Simulation summary

Formula & Space group & Functional & Unit-cell volume (Z = 2) [Å³] \\
\hline
potassium sodium zinc hydride KNa2ZnH5 & #71 & r2SCAN meta-GGA & 231.7 \\